DFT results

Compound & Symmetry & Theory & Result \\
\hline
ordered CdSn0.5Ge0.5O3 & R3 & MACE-MPA-0 (machine-learned potential) & volume of the unit cell (hexagonal axes, 30 atoms) 352.9 Å³ \\
Ce3Si5 & P-62m & DFT (r2SCAN) & volume of the unit cell (8 atoms) 176.8 Å³ \\
Na3GaI4 & I4/mmm & PET-OMat-S (machine-learned potential) & volume of the unit cell (16 atoms) 568.3 Å³; volume per atom 35.52 Å³ \\
Co2PtPd3Ni6 & Pmm2 & EAM (force field) & volume of the unit cell 147.6 Å³; number of atoms in the cell 12 \\
ScTiB4 & Pmmm & DFT (r2SCAN) & volume of the unit cell 55.44 Å³; number of atoms in the cell 6 \\
dicalcium cuprate & Immm & DFT (r2SCAN) & volume of the unit cell (Z = 2) 148.7 Å³ \\
Rb4Pa3PuSe8 & R-3m & r²SCAN+rVV10 & volume of the unit cell (hexagonal axes, Z = 3) 1486 Å³; volume per atom 30.96 Å³ \\
LaAu2ZnIn & P4/nmm & DFT (r2SCAN) & volume of the unit cell (10 atoms) 226.7 Å³ \\
YZrSb & I4/mmm & SevenNet-0 (machine-learned potential) & volume of the unit cell (Z = 4) 306.2 Å³ \\
magnesium metasilicate & R3m & rev-vdW-DF2 & volume of the unit cell (hexagonal axes, 15 atoms) 168.3 Å³ \\
CaZrSn2O7 & C2 & DFT (r2SCAN) & volume of the unit cell (Z = 2) 336.6 Å³ \\
Al2MoO6 & P21/c & DFT (r2SCAN) & volume of the unit cell (Z = 4) 376.6 Å³ \\
rhombohedral Lu6MoO12 & - & DFT (r2SCAN) & volume of the unit cell (hexagonal axes, Z = 3) 725.8 Å³ \\
Ba2HfOS3 & Immm & SevenNet-0+D3(BJ) (machine-learned potential) & volume of the unit cell (14 atoms) 332.5 Å³ \\
Ca2AgGe & P4/mmm & PBE+D3 & volume of the unit cell 96.18 Å³; number of formula units Z 1; volume per atom 24.04 Å³ \\
Lu2PtGe6 & C2/m & DFT (r2SCAN) & volume of the unit cell (Z = 4) 692.6 Å³; volume per atom 19.24 Å³ \\
MgCd6SeTe6 & R3m & hybrid DFT (HSE06) & volume of the unit cell (hexagonal axes) 1431 Å³; number of atoms in the cell 42 \\
LiMoO2 & Pmmn & r²SCAN+U & volume of the unit cell 81.92 Å³; number of atoms in the cell 8; volume per atom 10.24 Å³ \\
KNaTiF6 & P2_12_12_1 & DFT (r2SCAN) & volume of the unit cell 546.8 Å³; number of formula units Z 4; volume per atom 15.19 Å³ \\
GaAgTe2 & P-42_1m & DFT (PBE) & volume of the unit cell 215.7 Å³; number of atoms in the cell 8; volume per atom 26.96 Å³ \\
Rb2CaSn & Cmcm & DFT (r2SCAN) & volume of the unit cell 834.1 Å³; number of formula units Z 4 \\
SrCa2H4Te & P3m1 & DFT (r2SCAN) & volume of the unit cell (8 atoms) 155.8 Å³ \\
Zr5C2N3 & R-3m & vdW-DF-C09 & volume of the unit cell (hexagonal axes, 30 atoms) 368.4 Å³ \\
anti-B-sesquioxide-type Mg3N2 & C2/m & hybrid DFT (HSE06) & volume of the unit cell 343.7 Å³; number of formula units Z 6; volume per atom 11.46 Å³ \\
InN & F-43m & DFT (r2SCAN) & volume of the unit cell (8 atoms) 125.4 Å³ \\
Y2Sc3InN6 & Pm & DFT (r2SCAN) & volume of the unit cell 178.2 Å³; number of formula units Z 1 \\
RbAlSbH & P3m1 & r²SCAN0 & volume of the unit cell (Z = 1) 106.0 Å³ \\
Sb3O7(OH) & P1 & DFT (LDA) & volume of the unit cell 130.4 Å³; number of formula units Z 1 \\
YBi2O4Br & P4/mmm & rev-vdW-DF2 & volume of the unit cell 139.0 Å³; number of atoms in the cell 8 \\
ZrSn2N4 & Pm & DFT (PBEsol) & volume of the unit cell 228.4 Å³; number of formula units Z 2 \\
Cu3Sn & P6_3/mmc & BLYP & volume of the unit cell 126.2 Å³; number of formula units Z 2; volume per atom 15.78 Å³ \\
HfPt4Al & I4/mmm & DFT (r2SCAN) & volume of the unit cell 370.3 Å³; number of atoms in the cell 24; volume per atom 15.43 Å³ \\